First-principles data

formula & symmetry & method & remark & result \\
\hline
hexagonal TaNb$_{2}$Te$_{5}$ & P6$_{3}$/mmc, hexagonal & r2SCAN+rVV10 & - & conventional cell volume (16 atoms) 413.8 Å³ \\
cubic ThPb & Pm$\bar{3}$m, cubic & r²SCAN & - & conventional cell volume 60.82 Å³; number of atoms in the cell 2 \\
TlNpO2(CO3) & P63/mmc & r²SCAN & - & conventional cell volume (Z = 2) 244.0 Å³ \\
NbVB3 & Cmcm & r²SCAN & - & conventional cell volume 183.4 Å³; number of atoms in the cell 20; volume per atom 9.170 Å³ \\
tetragonal MgTiCu$_{2}$ & P4/mmm, tetragonal & r²SCAN & - & conventional cell volume (Z = 1) 59.42 Å³ \\
cubic CuSn$_{2}$ & Fm$\bar{3}$m, cubic & PBEsol & - & conventional cell volume (12 atoms) 260.9 Å³ \\
příbramite (CuSbSe2) & Pnma & r2SCAN+D4 & - & conventional cell volume 376.6 Å³; number of atoms in the cell 16 \\
rhombohedral BaRuPb$_{2}$O$_{6}$ & R$\bar{3}$, rhombohedral & r²SCAN & - & conventional cell volume (hexagonal axes) 477.9 Å³; number of formula units Z 3 \\
rhombohedral ScAlO$_{3}$ & R3c, rhombohedral & PBE & - & conventional cell volume (hexagonal axes) 301.1 Å³; number of atoms in the cell 30; volume per atom 10.04 Å³ \\
tetragonal Sn$_{3}$Ge & P$\bar{4}$m2, tetragonal & PET-MAD-S 1.6 (machine-learned potential) & - & conventional cell volume (4 atoms) 129.1 Å³ \\
ScPTe & P4/nmm & r2SCAN+SOC & - & conventional cell volume 138.8 Å³; number of atoms in the cell 6 \\
orthorhombic Li$_{2}$CuAlN$_{2}$ & Pmn2$_{1}$, orthorhombic & PET-MAD-S 1.6 (machine-learned potential) & - & conventional cell volume (Z = 2) 112.0 Å³ \\
tetragonal CeNi$_{2}$Si$_{3}$ & I4/mmm, tetragonal & r²SCAN & - & conventional cell volume 369.4 Å³; number of atoms in the cell 24; volume per atom 15.39 Å³ \\
monoclinic Ti$_{2}$IrAl$_{5}$ & C2/m, monoclinic & LDA & - & conventional cell volume 238.0 Å³; number of atoms in the cell 16; volume per atom 14.87 Å³ \\
cubic Ba$_{2}$FeTaO$_{6}$ & Fm$\bar{3}$m, cubic & HSE06 & not the ground state & conventional cell volume (40 atoms) 530.9 Å³; volume per atom 13.27 Å³ \\
GeF3 & P21 & PBE0 & - & conventional cell volume 259.5 Å³; number of formula units Z 4; volume per atom 16.22 Å³ \\
cubic HfCu$_{3}$S$_{4}$ & P$\bar{4}$3m, cubic & SOGGA & - & conventional cell volume 159.8 Å³; number of atoms in the cell 8; volume per atom 19.98 Å³ \\
tetragonal Hf$_{4}$Zr$_{6}$Rh$_{9}$AuSn$_{2}$Bi$_{8}$ & P$\bar{4}$, tetragonal & r²SCAN & - & conventional cell volume (Z = 1) 655.2 Å³ \\
triclinic C$_{4}$H$_{4}$I$_{2}$ & P$\bar{1}$, triclinic & r2SCAN+D4 & - & conventional cell volume 334.8 Å³; number of atoms in the cell 20 \\
orthorhombic La$_{4}$PtSeS$_{2}$ & Imma, orthorhombic & PET-MAD-S 1.6 (machine-learned potential) & - & conventional cell volume 861.0 Å³; number of atoms in the cell 32 \\
Mo4Mn2Zn3C3 & C2/c & r²SCAN & - & conventional cell volume (48 atoms) 609.1 Å³ \\
TaAg2 & Immm & PET-OMat-S (machine-learned potential) & - & conventional cell volume 104.7 Å³; number of formula units Z 2; volume per atom 17.45 Å³ \\
cubic TmPt$_{3}$ & Pm$\bar{3}$m, cubic & r2SCAN+D3 & - & conventional cell volume (4 atoms) 65.68 Å³; volume per atom 16.42 Å³ \\
cubic RhBiS & P2$_{1}$3, cubic & PBEsol & - & conventional cell volume (12 atoms) 229.0 Å³ \\